DFT results

formula; space group; case; method; result
Zn2MgO3; #119; -0.75% biaxial strain in the (110) plane; PBEsol; "lowest optical-branch frequency at the BZ center (negative for an imaginary mode) 115.2 cm⁻¹; mean phonon thermal conductivity κph at a temperature of 300 K 31.45 W/m-K; lattice contribution to the thermal conductivity normal to the c axis at room temperature 34.76 W/m-K; mean phonon thermal conductivity κph at room temperature, excluding phonon-isotope scattering 33.96 W/m-K"
PdTa; #129; +1.5% biaxial strain in the (001) plane; PET-OMat-S (machine-learned potential); lowest optical-branch frequency at the BZ center (negative for an imaginary mode) 120.7 cm⁻¹